DFT results

| Compound | Symmetry | Functional | Spin magnetisation [T] |
|---|---|---|---|
| Co$_{2}$Ni$_{8}$Zn | C2/m, #12 | r2SCAN with spin–orbit coupling | 0.87 |
| Ba$_{2}$V$_{3}$F$_{12}$ | P-1, #2 | r2SCAN with spin–orbit coupling | 0.35 |
| Co$_{4}$Ni$_{4}$Rh | I4/mmm, #139 | r2SCAN with spin–orbit coupling | 1.30 |
| NiRh$_{2}$Pt$_{5}$ | Fmmm, #69 | r2SCAN with spin–orbit coupling | 0.51 |
| Hf$_{5}$Co$_{6}$Zn | Immm, #71 | r2SCAN with spin–orbit coupling | 0.27 |
| V4Fe | C2/m | r2SCAN with spin–orbit coupling | 0.08 |
| Fe3Ir3Si2 | R3m | r2SCAN with spin–orbit coupling | 1.20 |
| MnFe$_{2}$Rh$_{9}$ | P4/mmm, #123 | r2SCAN with spin–orbit coupling | 0.36 |
| Fe$_{2}$Al | I4/mmm, #139 | r2SCAN with spin–orbit coupling | 1.54 |
| AgNiSe$_{2}$ | R-3m, #166 | r2SCAN with spin–orbit coupling | 0.14 |
| Ni$_{4}$Pt | Imma, #74 | r2SCAN with spin–orbit coupling | 0.70 |
| Sc$_{4}$FeCo | P4/mmm, #123 | r2SCAN with spin–orbit coupling | 0.18 |